| crystal | space group | functional | remark | result |
|---|---|---|---|---|
| Sb$_2$S$_2$Te | No. 160 | PBEsol+D3(BJ)-ATM | - | cell volume V (hexagonal axes) 369.7 Å³; number of formula units Z 3; volume per atom 24.65 Å³ |
| Ti$_3$GeO | No. 63 | DFT-r2SCAN | - | unit-cell volume 266.2 Å³; number of atoms in the cell 20 |
| MnCo3Ga2 | P-3m1 | DFT-PBEsol | - | unit-cell volume 135.6 Å³; number of atoms in the cell 12 |
| CsXeF$_5$ | No. 62 | r2SCAN+rVV10 | - | conventional cell volume 511.8 Å³; number of formula units Z 4 |
| IrSn2 | Fm-3m | MS2 | - | unit-cell volume 253.3 Å³; number of atoms in the cell 12 |
| CaInFeF$_6$ | No. 156 | r2SCAN+rVV10 | - | volume of the conventional unit cell (Z = 1) 119.0 Å³; volume per atom 13.22 Å³ |
| zinc-blende gallium(III) arsenide | - | DFT-PBE | - | volume of the unit cell (8 atoms) 190.1 Å³; volume per atom 23.76 Å³ |
| Ni$_5$Au | No. 123 | DFT-r2SCAN | - | unit cell volume (Z = 1) 70.79 Å³; volume per atom 11.80 Å³ |
| UAu$_2$ | No. 191 | HISS | not the ground state; doubtful: it relaxed to a cell whose proportions differ from the given one's by over 8% | volume of the conventional unit cell 63.72 Å³; number of formula units Z 1 |
| BeCd3S2Se2 | R3m | PET-OMat-S (machine-learned potential) | - | unit cell volume (hexagonal axes) 594.9 Å³; number of atoms in the cell 24; volume per atom 24.79 Å³ |
| alpha-cesium chloride | - | DFT-PBE | - | unit cell volume 75.66 Å³; number of atoms in the cell 2 |
| B2 TiRu | - | DFT-PBE | - | cell volume V 29.23 Å³; number of formula units Z 1; volume per atom 14.62 Å³ |
| HfGeO4 | P-4m2 | MACE-MPA-0 (machine-learned potential) | - | unit cell volume 64.71 Å³; number of formula units Z 1 |
| In2AlN2P | C2 | DFT-PBEsol | doubtful: it relaxed to a cell whose proportions differ from the given one's by over 8% | unit cell volume 199.7 Å³; number of formula units Z 2 |
| nickel beryllide | No. 198 | DFT-r2SCAN | - | cell volume (Z = 4) 72.00 Å³ |
| YbPt5 | P6/mmm | DFT-r2SCAN | - | unit cell volume 107.5 Å³; number of atoms in the cell 6 |
| ordered InSe$_{0.5}$S$_{0.5}$ | No. 160 | MACE-MPA-0+D3(BJ) (machine-learned potential) | - | unit cell volume (hexagonal axes) 344.6 Å³; number of atoms in the cell 12 |
| HfCoNiSi$_2$ | No. 119 | SevenNet-0 (machine-learned potential) | - | conventional cell volume 135.2 Å³; number of formula units Z 2 |
| Sr$_2$Pd$_4$In$_3$ | No. 64 | DFT-r2SCAN | - | cell volume V (36 atoms) 787.7 Å³ |
| Sc2PSb | P4/mmm | DFT-HSE06 | - | cell volume V 88.24 Å³; number of atoms in the cell 4 |
| SrCu$_2$GeS$_4$ | No. 121 | DFT-PBEsol | - | volume of the unit cell 317.3 Å³; number of formula units Z 2; volume per atom 19.83 Å³ |
| Li2CrOBr5 | Cm | DFT-HSE06 | - | volume of the unit cell 509.1 Å³; number of formula units Z 2 |
| cubic inverse perovskite Sr$_3$SiO | - | DFT-HSE06 | - | conventional cell volume 127.3 Å³; number of atoms in the cell 5 |
| gamma-gallium(II) selenide | No. 160 | PBE+D3 | - | cell volume (hexagonal axes, 12 atoms) 302.2 Å³; volume per atom 25.18 Å³ |
| Pb$_2$SrIrO$_6$ | No. 225 | DFT (LDA) | - | cell volume (Z = 4) 576.0 Å³; volume per atom 14.40 Å³ |
| lutetium hafnate | No. 12 | DFT-HSE06 | - | cell volume V 543.0 Å³; number of formula units Z 4; volume per atom 12.34 Å³ |
| HfGaSn$_2$ | No. 139 | PET-OMAD-S (machine-learned potential) | - | cell volume (8 atoms) 165.9 Å³ |
| Pd$_3$In$_2$Sn$_3$ | No. 166 | r2SCAN+rVV10 | - | volume of the conventional unit cell (hexagonal axes) 484.1 Å³; number of atoms in the cell 24; volume per atom 20.17 Å³ |
| Nb$_4$CoSi | No. 124 | DFT-r2SCAN | - | unit cell volume 191.2 Å³; number of atoms in the cell 12 |
| Ba$_2$HgAs$_2$ | No. 36 | r2SCAN+rVV10 | - | unit cell volume (Z = 4) 643.6 Å³ |
| V$_4$Re$_3$ | No. 166 | DFT-PBEsol | - | unit cell volume (hexagonal axes, 21 atoms) 283.4 Å³; volume per atom 13.50 Å³ |
| SrMgHfZrSb$_4$ | No. 2 | DFT-r2SCAN | - | unit cell volume 450.8 Å³; number of atoms in the cell 16; volume per atom 28.18 Å³ |